Computed values

a-Nb0.9Ta0.1O2.5/GaN gate stack by r²SCAN with hybrid band edges (remark: a learned potential made the glass) => hole barrier height 1.262 eV
herzenbergite (tin monosulfide), (100) surface plane by r²SCAN+rVV10 => γ_surf 0.3 J m-2
AuThSi (P-6m2, hexagonal) by r2SCAN meta-GGA => incompressibility 129 GPa
CuPt2La (R-3m, rhombohedral) by r2SCAN meta-GGA => interband ε2 averaged over 800–2500 nm 31
orthorhombic Ga(100)/trigonal Ti6O(0001) by r²SCAN+rVV10 => work of separation per unit area 3.37 J m-2, d_min (film–substrate) 2.61 angstrom, contact potential difference Φ(film) − Φ(substrate) -0.19 eV
RuZnF7 (P212121, orthorhombic) by r²SCAN+rVV10 => average volume per atom 13 Å^3/atom
ZrHf2Ca3N6 (C2/m, monoclinic), 600 K by r2SCAN meta-GGA => cubic-to-harmonic force ratio in percent at classical thermal displacements 16, 4ph percentage of the scattering rate of heat-carrying modes 13, tunnelling contribution as a percentage of thermal conductivity 14
NiYSi (P4/nmm, tetragonal) by DFT (PBEsol) => heat of formation -0.8 eV/atom
Sn2AgSe3S (R-3m, rhombohedral) by r²SCAN+rVV10 => worst-axis ρ0λ 26.6 ×10⁻¹⁶ Ω m²
GaZnAsS (R3m, rhombohedral), Al substituting for Zn, under the most favorable growth conditions for the defect by r²SCAN with HSE06 band edges => energy of formation for net charge +1 with the electron chemical potential at the VBM -0.56 eV, energy of formation for net charge 0 with the electron chemical potential at the VBM 1.34 eV, energy of formation for net charge -1 with the electron chemical potential at the VBM 3.95 eV
CoGe2 (I4/mcm) by PBEsol+DMFT => long-time d-shell moment in the paramagnet (maximum over sites) 0.097 μ_B, largest equal-time local magnetic moment of any d shell 1.378 μ_B, quasiparticle mass renormalisation 1.248
TaCeSbO (P4/nmm, tetragonal) by r2SCAN meta-GGA (remark: doubtful: the cell isn't fully relaxed) => heat of formation -1.8 eV/atom
La2Au4Zn3Ga (P-4m2) by r2SCAN meta-GGA => imaginary part of the interband dielectric function at 3 eV 5.6, imaginary part of the interband dielectric function at 5 eV 7.4
Sn3Sr2 (P4/mbm, tetragonal) by r2SCAN meta-GGA => Drude plasma frequency 3.77 eV, rms Fermi velocity ⟨v_F²⟩^(1/2) 6.23 ×10⁵ m/s, resistivity–mean free path product (ρλ) 23.1 ×10⁻¹⁶ Ω m², ħω_p,min 3.04 eV, maximum plasma frequency 4.08 eV, electrical resistivity times electron mean free path (ρ·λ) for transport along the best axis 21.1 ×10⁻¹⁶ Ω m²
GaMgZn2Sr (I4mm, tetragonal) by HSE06 hybrid DFT (remark: doubtful: it includes the strain energy of another functional's geometry) => heat of formation -0.2 eV/atom
calcium magnesium silicide (Pnma, orthorhombic), H in an interstitial position, under the most favorable growth conditions for the defect by r²SCAN with HSE06 band edges (remark: further charges may be stable) => energy of formation for net charge +1 with the electron chemical potential at the VBM 0.95 eV, energy of formation for net charge -1 with the electron chemical potential at the VBM 0.97 eV
NiTi2P3O12 (R-3c, rhombohedral) by r²SCAN+U => heat of formation -2.6 eV/atom
amorphous Hf0.47Zr0.4Al0.13O1.222N0.475 by r²SCAN+rVV10 (remark: a learned potential made the glass) => gravimetric density 7.313 g/cm³, modulus of elasticity in tension 149.995 GPa, average coordination number of the cations 5.864, mean bond distance 2.105 angstrom, formation energy per atom (E_form) -3.035 eV/atom
Hf2Fe3Ge (P63/mmc) by r2SCAN meta-GGA => electron occupation of the 4p subshell per germanium atom 3.2, occupied Ge 4p band center relative to the Fermi level -4.02 eV
GaLiRu4Ge2 (P4/mmm, tetragonal) by r2SCAN meta-GGA => volumetric mass density 9.891 g/cm³, average nearest-neighbor distance ⟨dNN⟩ 2.570 angstrom, lattice parameter a 4.213 angstrom, c-axis length 5.922 angstrom, average distance from the Ru site to its 8 nearest neighbors 2.575 angstrom
Ca2TeO5 (C2/c, monoclinic), free holes by r²SCAN + SOC => absolute Seebeck coefficient S(T = 600 K) at doping level N = 1e+18 cm⁻³ 704 μV/K, absolute Seebeck coefficient S(T = 600 K) at doping level N = 1e+19 cm⁻³ 506 μV/K, absolute Seebeck coefficient S(T = 600 K) at doping level N = 1e+20 cm⁻³ 311 μV/K, absolute Seebeck coefficient S(T = 600 K) at doping level N = 1e+21 cm⁻³ 138 μV/K
LaTiAsO2 (Cmcm), holes by HSE06 + SOC => maximum power factor per unit relaxation time (PF/τ) at 300 K 6.9 ×10¹⁰ W/(m K² s), maximum power factor per unit relaxation time (PF/τ) at 600 K 15 ×10¹⁰ W/(m K² s), maximum power factor per unit relaxation time (PF/τ) at 900 K 16 ×10¹⁰ W/(m K² s)
ScRhPt2 (P4/mmm), +1% uniaxial strain along [100] by HISS => min. optical phonon freq. at Γ (imag. as negative) 125.6 cm⁻¹
ZrTi2Sn2Se10 (C2/m), sheet, 2 layers by rVV10 => energy of cleavage 0.4 J m-2
Sn3GaCa4 (Pmm2, orthorhombic) by r2SCAN meta-GGA => CIELAB lightness L* 74, redness (a*) -4, b* value -1, chroma (C*ab) 5
V3O4F2 (Pmn21, orthorhombic) by r²SCAN+U => me*[100] 4.3 m0, c-axis electron effective mass 8.6 m0, electron effective mass along the b axis 10 m0
ordered AlAs0.25Sb0.75 (Amm2, orthorhombic) by DFT (PBEsol) => incompressibility 57 GPa
NbTa2ZrSi2 (Cm, monoclinic) by r2SCAN meta-GGA => heat of formation -0.6 eV/atom
Cd2HgZn2S5 (R3m) by DFT (PBEsol) => heat of formation -0.6 eV/atom
RhBa4 (Cmce, orthorhombic) by r²SCAN+rVV10 => average volume per atom 51 Å^3/atom
Al2LaSr2Sb4 (C2/m, monoclinic) by r²SCAN+rVV10 => elastic constant C46 -7.4 GPa
RhGeO4 (Cmmm), +2% uniaxial strain along [010] by HSE06 hybrid DFT => average volume per atom 10 Å^3/atom